DFT results

1. AgRhF4 in C2/c: r²SCAN distance to the convex hull 48 meV atom⁻¹, cohesive energy 3.54 eV atom⁻¹, density ρ 5.53 g/cc
2. ordered HgTe₀.₅Se₀.₂₅S₀.₂₅ in I4̄2m: HSE06+SOC number density of carriers of each sign without doping at 300 K 1.1e+18 per cm³, number density of carriers of each sign without doping at 600 K 4.3e+18 per cm³, number density of carriers of each sign without doping at 900 K 9.8e+18 per cm³